| formula | symmetry | case | theory | remark | ΔE_f [eV/atom] | lab value |
|---|---|---|---|---|---|---|
| orthorhombic ordered BeSe0.75S0.25 | Pmn2_1 | - | HSE06 | - | -1.0 | - |
| orthorhombic BaAg3 | Pnma | - | r²SCAN | - | -0.2 | - |
| Y2Ti3MnAl4C2 | Fmmm | - | r²SCAN | not the ground state | -0.4 | - |
| CaSnS2 | P4/nmm | started as Pmn21 | PBEsol | - | -1.3 | - |
| monoclinic Sr2Ag3Sn2 | C2/m | - | r²SCAN | - | -0.4 | - |
| cubic ZrRhCuIn | F-43m | - | r²SCAN | - | -0.5 | - |
| GdZnGa | P63/mmc | - | r²SCAN | - | -0.6 | - |
| rock-salt InSe | Fm-3m | - | LDA | - | -0.4 | InSe (phase not stated): formation enthalpy -28.2 kcal/mol (298 K, combustion calorimetry) |
| tetragonal Sc2Mg2Rh | I4/mmm | - | r²SCAN | - | -0.5 | - |
| monoclinic AuTlBr4 | C2/m | - | rVV10 | - | -0.7 | - |
| orthorhombic Ga2Al2N3As | Cmm2 | - | r²SCAN | - | -0.7 | - |
| trigonal LiLuO2 | P3m1 | - | r²SCAN | - | -3.1 | - |